First-principles data

Formula, Space group, Functional, Constant-volume heat capacity at 50 K [J/(mol K)], Constant-volume heat capacity at 100 K [J/(mol K)], Constant-volume heat capacity at 200 K [J/(mol K)], Constant-volume heat capacity at 298 K [J/(mol K)], Constant-volume heat capacity at 600 K [J/(mol K)], Constant-volume heat capacity at 1000 K [J/(mol K)]
monoclinic LiLa(CO3)2, No. 15, r²SCAN, 26, 73, 124, 154, 205, 230